Sr3GaN3 [P63/m], (0001) surface plane, Sr3GaN3-terminated, with Sr3GaN3 beneath, from the bulk band edges by HSE06 -> surface ionization energy 3.98 eV
CoCr2Se4 [C2/m], (100) surface, ending in half a plane of Co over Se, from the bulk band edges by r2SCAN -> surface ionization energy 4.37 eV
trilead tetraoxide (Pb3O4) [Pbam], (1 0 0) surface plane, 6.8 Å film by LDA -> surface ionization energy 6.67 eV
AgCuInGaTe4 [I-4], (110) surface, ending in Te over AgGa, from the bulk band edges by r2SCAN+rVV10 -> surface ionization energy 4.94 eV
ordered Mg0.2Cd0.8Te [I-4m2], (0 0 1) surface plane, terminated by a half-occupied layer of Cd, with Te, Cd, Te, Cd, Te and Cd beneath, from the bulk band edges by HSE06 -> surface ionization energy 5.61 eV
Na2Mn(NH2)4 [P21/c], (1 0 0) surface plane, terminated by 2 H, with a half-occupied layer of H, a half-occupied layer of N, N, a half-occupied layer of H and NaMn beneath, from the bulk band edges by HSE06 -> surface ionization energy 4.69 eV
ZrOS [P213], (111) surface, ending in 3 S over 3 Zr, from the bulk band edges by r2SCAN -> surface ionization energy 7.14 eV
stannite-type CuZn2GaSe4, (1 1 0) surface plane, CuGaSe2-terminated, with Zn2Se2 beneath, from the bulk band edges by HSE06 -> surface ionization energy 5.82 eV
YAgHfS4 [Imma], (011) surface, ending in half a plane of Y over Ag, from the bulk band edges by r2SCAN -> surface ionization energy 4.25 eV
ErSF [P4/nmm], (0 0 1) surface plane, S-terminated, with Er beneath, from the bulk band edges by r2SCAN (remark: 4f levels left out) -> surface ionization energy 6.93 eV
SrNi2Fe(PO4)3 [Imma], (1 1 0) surface plane, terminated by a half-occupied layer of Fe, with O beneath, from the bulk band edges by r2SCAN+U -> surface ionization energy 6.83 eV
kesterite Cu2BeSnSe4, (1 0 2) surface plane, terminated by a half-occupied layer of Se, with 2 Se beneath, from the bulk band edges by r2SCAN -> surface ionization energy 5.36 eV
Rb4B9S9 [P-1], (001) surface, ending in Rb over S, from the bulk band edges by HSE06 -> surface ionization energy 4.73 eV
barium hydride nitride (Ba2NH) [R-3m], (10-14) surface plane, Ba-terminated, with NH beneath, from the bulk band edges by r2SCAN -> surface ionization energy 2.34 eV
Pb3CdTe4 [R-3m], (11-20) surface, 6.7 Å film by PBEsol -> surface ionization energy 4.65 eV
Cu4SiTe4 [P2221], (110) surface by r2SCAN -> surface ionization energy 4.89 eV
double perovskite lanthanum magnesium titanate, (0 1 0) surface plane, terminated by 2 O, with La beneath, from the bulk band edges by r2SCAN -> surface ionization energy 6.46 eV
SrCa3IrO6 [C2], (1 1 -1) surface plane, Ca2O-terminated, with O beneath, from the bulk band edges by r2SCAN -> surface ionization energy 3.16 eV
InGa2N3 [Cm], (010) surface by r2SCAN+rVV10 -> surface ionization energy 5.69 eV
Ba2MgMoO6 [Fm-3m], (1 1 0) surface plane by r2SCAN -> surface ionization energy 5.61 eV
ordered AgIn0.5Ga0.5Te2 [I-4], (1 0 1) surface plane, Ag-terminated, with Te and Ag beneath, from the bulk band edges by HSE06 -> surface ionization energy 5.33 eV
Lu2ZrO5 [Cmcm], (010) surface, 10.9 Å film by HSE06 -> surface ionization energy 7.34 eV
MoSb2O6 [P-1], (1-10) surface, ending in O over MoSb2, O and 2 O, from the bulk band edges by HSE06 -> surface ionization energy 6.94 eV
cubic Hf3N4 [I-43d], (100) surface, ending in half a plane of Hf over 2 N, from the bulk band edges by r2SCAN -> surface ionization energy 3.71 eV